crystal	symmetry	theory	result
TiZrSb2O	C2/m	r²SCAN	volume of the conventional unit cell 432.2 Å³; number of formula units Z 4; volume per atom 21.61 Å³
GaBaSbF	P4/nmm	GGA-PBEsol	cell volume V 191.3 Å³; number of atoms in the cell 8; volume per atom 23.92 Å³
zirconium silicate	C2	r2SCAN+SOC	unit cell volume (Z = 4) 391.3 Å³
ZrNb3C3	R3m	r²SCAN	cell volume (hexagonal axes) 273.3 Å³; number of formula units Z 3
Ag4Ge2S4TeSe	Cm	r2SCAN+D3(BJ)-ATM	cell volume V 576.7 Å³; number of formula units Z 2; volume per atom 24.03 Å³
In4PAs2Sb	P-42m	PET-OMAD-S (machine-learned potential)	cell volume V 232.1 Å³; number of formula units Z 1; volume per atom 29.01 Å³
AgPdHfMg	F-43m	r²SCAN	unit cell volume (Z = 4) 284.2 Å³
GeSeTe	Immm	rVV10	unit-cell volume (12 atoms) 372.9 Å³
In2GeCl6	P-3m1	rev-vdW-DF2	volume of the conventional unit cell 232.4 Å³; number of atoms in the cell 9; volume per atom 25.82 Å³
Bi2LaK3Se6	C2/m	r2SCAN+rVV10	cell volume 733.9 Å³; number of formula units Z 2
W2B	I4/mcm	GGA-PBEsol	unit cell volume (12 atoms) 145.6 Å³; volume per atom 12.13 Å³
Co2NbAs3	P-6m2	r2SCAN+rVV10	unit cell volume (Z = 1) 88.32 Å³; volume per atom 14.72 Å³
GdCuGe24Si32P5H	P1	r²SCAN	unit cell volume 1328 Å³; number of atoms in the cell 64
SnZrSSe3	Cm	rVV10	unit cell volume (12 atoms) 313.5 Å³; volume per atom 26.12 Å³
GaInCuAuTe4	I-4	PET-OMAD-S (machine-learned potential)	unit cell volume (16 atoms) 475.1 Å³
InMnNi2	Fm-3m	r2SCAN0	unit cell volume 226.2 Å³; number of atoms in the cell 16
Cu2NBr	P-4m2	GGA-PBEsol	volume of the conventional unit cell (Z = 1) 63.24 Å³
cadmium tin nitride	I-42d	GGA-PBEsol	cell volume V 247.0 Å³; number of formula units Z 4; volume per atom 15.44 Å³
Cd6S2Te3Se	Cm	HSE06	unit cell volume (24 atoms) 739.2 Å³
AlSrSiH	P3m1	r²SCAN	cell volume V 76.60 Å³; number of atoms in the cell 4
hexagonal lithium iodate	-	r²SCAN	unit cell volume (10 atoms) 133.6 Å³
PdTe2	Pa-3	GGA-PBE	unit cell volume 299.4 Å³; number of formula units Z 4
PdNb	P4/nmm	HSE06	cell volume V 65.55 Å³; number of atoms in the cell 4; volume per atom 16.39 Å³
WNi2O6	P-3	r2SCAN+U	volume of the conventional unit cell 432.4 Å³; number of atoms in the cell 36
CoPtGeSi	Pmn21	GGA-PBE	unit cell volume (Z = 2) 114.5 Å³; volume per atom 14.32 Å³
CsCuO	Cmcm	GGA-PBEsol	unit cell volume 301.9 Å³; number of formula units Z 4
LaZn2Ga2	I4/mmm	r²SCAN	cell volume 194.8 Å³; number of formula units Z 2
In7Sr	P4/mmm	r²SCAN	cell volume V (8 atoms) 219.2 Å³; volume per atom 27.40 Å³
SnAg2Ca	Fm-3m	GGA-PBEsol	unit-cell volume (Z = 4) 332.5 Å³; volume per atom 20.78 Å³
Fe2Pb2OS2F2	I4/mmm	HSE06	unit cell volume (Z = 2) 302.1 Å³
La5Ag4Zn	P4/mmm	r²SCAN	cell volume (10 atoms) 274.8 Å³; volume per atom 27.48 Å³
MnRb6S4	P63mc	r2SCAN+rVV10	cell volume 710.8 Å³; number of formula units Z 2